r²SCAN+rVV10 predicts that Rb4CaF6 (R-3c) has a magnetic moment of 0.00 μB/formula unit.